formula, symmetry, functional, r2SCAN+SOC band gap [eV]
KAg(SO4)2, P-1, r2SCAN+SOC, 1.16
barium germanate, C2/c, r2SCAN+SOC, 4.08
ThHfN2Te, P2_1/m, r2SCAN+SOC, 1.68
K2AcReN4, I-4, r2SCAN+SOC, 2.05
Li3Mg2BrO6, C2/m, r2SCAN+SOC, 2.73
Ba2SrSb2, P-3m1, r2SCAN+SOC, 0.51
C8H12Cl2N6O4, C2/c, r2SCAN+SOC, 1.70
Cs2KTlBr6, Fm-3m, r2SCAN+SOC, 1.85
C9H19NO7, P1, r2SCAN+SOC, 5.26
Ga2SbS4, P4/nnc, r2SCAN+SOC, 2.38
ZnBeSe2, Cm, r2SCAN+SOC, 2.92
C8H18Cl4Si2, P-1, r2SCAN+SOC, 4.77
Na3CeSc3Se8, R-3m, r2SCAN+SOC, 0.92
Ag2ZnSnCl6, R3, r2SCAN+SOC, 2.97
Cs2RbIrO6, Fm-3m, r2SCAN+SOC, 0.69
LiTl2AgSe4, I-4, r2SCAN+SOC, 0.31